Compound & Space group & Case & Functional & Remark & Result \\
\hline
bixbyite O$_{3}$Sc$_{2}$ & - & interstitial fluorine diffusion, charge state -1 & r2SCAN meta-GGA & - & 3D migration barrier 2.09 eV \\
BN & P63/mmc & F migration by the interstitial mechanism, hexagonal, charge -1 & HSE06 hybrid DFT & - & (0 0 1) in-plane migration barrier 0.50 eV \\
HfO$_{8}$Zr$_{3}$ & No. 2 & oxygen vacancy migration, ion charge: -2, path: the easiest & HSE06 on a learned potential's paths & - & E$_{mig}$ 0.83 eV \\
orthorhombic N$_{2}$OSi$_{2}$ & - & interstitial nickel diffusion, charge state 0 & HSE06 hybrid DFT & - & migration energy barrier along the [0 0 1] direction 0.62 eV \\
MgO & - & interstitial platinum diffusion, charge state 0 & HSE06 hybrid DFT & - & 3D migration barrier 0.89 eV \\
3C-CSi & - & interstitial manganese diffusion, charge state +1 & RPA+ on r2SCAN's orbitals & At the highest saddle the closed shell isn't the lowest electronic state; If the spin changes on the way, to 4 unpaired electrons, the barrier in r2SCAN could be as low as 2.45 eV; If the spin changes on the way, to 4 unpaired electrons, the barrier in HSE06 could be as low as 2.24 eV; If the spin changes on the way, to 2 unpaired electrons, the barrier in r2SCAN in the smaller cell could be as low as 3.25 eV; this method missed its lab check & 3D migration barrier 3.78 eV \\
Si & - & interstitial hydrogen diffusion, charge state -1 & r2SCAN meta-GGA & - & 3D migration barrier 0.41 eV \\
C$_{3}$Ta$_{2}$Ti$_{2}$ & No. 12 & carbon vacancy migration, path: the easiest & r2SCAN on a learned potential's paths & - & E$_{mig}$ 4.23 eV \\
Co$_{2}$Sc$_{3}$Si$_{3}$ & No. 63 & interstitial scandium diffusion, path: the easiest & r2SCAN on a learned potential's paths & - & E$_{mig}$ 0.20 eV \\
AgAl$_{3}$As$_{2}$Te$_{2}$ & No. 115 & interstitial silver diffusion, ion charge: 1, path: the easiest & HSE06 on a learned potential's paths & - & E$_{mig}$ 0.10 eV \\
SiGe & F-43m & Be migration by the interstitial mechanism, ordered zinc-blende, charge +2 & HSE06 hybrid DFT & - & 3D migration barrier 0.06 eV \\
β-N$_{4}$Si$_{3}$ & - & interstitial hydrogen diffusion, charge state +1 & CCSD(T) embedded in RPA+ & this method missed its lab check & diffusion barrier along [0 0 1] 1.27 eV \\
zircon-type O$_{4}$SiZr & - & oxygen-vacancy-assisted migration of oxygen-site fluorine, charge state +3 & HSE06 hybrid DFT & The r2SCAN search in 324 sites also met a path whose top is at only about 2.3 eV & 3D migration barrier 3.16 eV; energy of the highest-lying transition state in which the impurity atom moves 3.16 eV \\
YOF & R-3m & In migration by the interstitial mechanism, rhombohedral, charge +3 & HSE06 hybrid DFT & r2SCAN's barrier changed by +0.36 eV from the smaller supercell to the larger, so it may not be converged in the cell's size; In r2SCAN the search met a form with two or more host atoms on other elements' sites, 3.2 eV under the path's top; The lowest form's or the saddle's largest moves, in the smaller cell and then in HSE06, add up to over 0.8 Å, so HSE06's value is less sure & (0 0 1) in-plane migration barrier 3.38 eV \\
zinc-blende SZn & - & interstitial chromium diffusion, charge state +1, unpaired electrons: 5 & RPA+ on HSE06's orbitals & this method missed its lab check & 3D migration barrier 0.58 eV \\
InP & - & interstitial ruthenium diffusion, charge state +1, unpaired electrons: 3 & r2SCAN meta-GGA & The search reached its limit of time before it had tried every likely hop, so a lower path is likelier than usual & 3D migration barrier 0.57 eV \\
GeO2 & P42/mnm & Ni migration by the interstitial mechanism, rutile, charge +2, unpaired electrons: 2 & r2SCAN meta-GGA & By the program's test, r2SCAN's top is a crossing of two electronic states, and not a smooth saddle & migration energy barrier along the [0 0 1] direction 1.16 eV; upper-bound estimate of the three-dimensional migration energy barrier 2.66 eV \\
CaO$_{4}$W & No. 88 & interstitial calcium diffusion, ion charge: 2, path: the easiest & HSE06 on a learned potential's paths & - & E$_{mig}$ 0.41 eV \\
ordered crystalline GaInO$_{4}$Zn & - & interstitial aluminum diffusion, charge state +3 & r2SCAN meta-GGA & r2SCAN's barrier changed by +0.46 eV from the smaller supercell to the larger, so it may not be converged in the cell's size; In r2SCAN a form with the displaced host atom further from the guest, or the host further rearranged, lies up to 0.2 eV below the lowest compact form & migration energy barrier along the [0 1 0] direction 1.64 eV; upper-bound migration barrier for 2D percolation within the (0 0 1) plane 2.15 eV; upper-bound estimate of the three-dimensional migration energy barrier 2.67 eV \\